{"compound": "Pd2Al", "method": "DFT (r2SCAN)", "relative volume of formation [%]": -5.98, "ΔH_f [kJ/mol]": -242.58, "energy relative to the lowest-energy decomposition products [kJ/mol]": -15.63}
{"compound": "Y₆GeTe₃Se₂", "space_group": "C2/m, no. 12", "method": "r2SCAN+rVV10", "energy above the hull (EAH) [meV per atom]": 3, "cohesive energy (E_coh) [eV per atom]": 5.31, "DOS at E_F [per eV per atom]": 0.38, "unrenormalized Sommerfeld coefficient γ_0 [mJ/(mol K²)]": 10.7, "D_calc [g cm⁻³]": 5.96, "formation energy with SOC [eV per atom]": -1.721}
{"compound": "Ta₄FeP", "space_group": "P4/mcc, no. 124", "system": "ε_biax = -1.2% in the (001) plane", "method": "PBEsol+DMFT", "Sommerfeld coefficient [mJ/(mol K²)]": 13.320}
{"compound": "ZrPdSi", "space_group": "Pnma, no. 62", "method": "DFT (r2SCAN)", "softest optical mode frequency at q = 0 (negative if unstable) [cm-1]": 105.2, "linear CTE α_avg (300 K) [ppm/°C]": 8.261, "heat-capacity-weighted average of the mode Grüneisen parameters at room temperature": 1.865, "heat capacity C_p at room temperature [J/(mol K)]": 68.70, "entropy at 298.15 K [J/(mol K)]": 83.49}
{"compound": "Eu₅In₂Sb₆", "space_group": "Pbam, no. 55", "method": "r2SCAN+rVV10", "energy above the hull (EAH) [meV per atom]": 0.0, "cohesive energy (E_coh) [eV per atom]": 3.62, "DOS at E_F [per eV per atom]": 0.24, "unrenormalized Sommerfeld coefficient γ_0 [mJ/(mol K²)]": 7.3, "D_calc [g cm⁻³]": 6.97, "formation energy with SOC [eV per atom]": -1.005, "lab value": "density 6.77 g/cm³ (theoretical density from unit cell)"}
{"compound": "Ta₄SiC₂As", "space_group": "P-6m2, no. 187", "method": "DFT (r2SCAN)", "energy above the hull (EAH) [meV per atom]": 49, "cohesive energy (E_coh) [eV per atom]": 7.44, "DOS at E_F [per eV per atom]": 0.23, "unrenormalized Sommerfeld coefficient γ_0 [mJ/(mol K²)]": 4.32, "D_calc [g cm⁻³]": 12.64, "formation energy with SOC [eV per atom]": -0.611}
{"compound": "MgCoNiIn", "space_group": "F-43m, no. 216", "method": "PBEsol+DMFT", "Sommerfeld coefficient [mJ/(mol K²)]": 12.108}
{"compound": "AgMg₃S₄", "space_group": "Pm-3m, no. 221", "method": "DFT (r2SCAN)", "energy above the hull (EAH) [meV per atom]": 23, "cohesive energy (E_coh) [eV per atom]": 3.74, "DOS at E_F [per eV per atom]": 0.14, "unrenormalized Sommerfeld coefficient γ_0 [mJ/(mol K²)]": 2.64, "D_calc [g cm⁻³]": 3.61}
{"compound": "MnCu₄Au₃", "space_group": "Pmma, no. 51", "method": "DFT (r2SCAN)", "energy above the hull (EAH) [meV per atom]": 62, "cohesive energy (E_coh) [eV per atom]": 3.70, "DOS at E_F [per eV per atom]": 0.29, "unrenormalized Sommerfeld coefficient γ_0 [mJ/(mol K²)]": 5.44, "D_calc [g cm⁻³]": 13.1, "formation energy with SOC [eV per atom]": -0.085}
{"compound": "Ta2Nb2Pd", "space_group": "Fmmm", "method": "DFT (r2SCAN)", "energy above the hull (EAH) [meV per atom]": 41, "cohesive energy (E_coh) [eV per atom]": 6.71, "DOS at E_F [per eV per atom]": 1.06, "unrenormalized Sommerfeld coefficient γ_0 [mJ/(mol K²)]": 12.55, "D_calc [g cm⁻³]": 12.53, "formation energy with SOC [eV per atom]": -0.133}
{"compound": "La₂Mn₄Al₃GaC₂", "space_group": "I4mm, no. 107", "method": "PBEsol+DMFT", "Sommerfeld coefficient [mJ/(mol K²)]": 126.8}
{"compound": "ScZr₂Zn", "space_group": "P4mm, no. 99", "method": "DFT (r2SCAN)", "energy above the hull (EAH) [meV per atom]": 44, "cohesive energy (E_coh) [eV per atom]": 4.38, "DOS at E_F [per eV per atom]": 0.90, "unrenormalized Sommerfeld coefficient γ_0 [mJ/(mol K²)]": 8.52, "D_calc [g cm⁻³]": 5.73}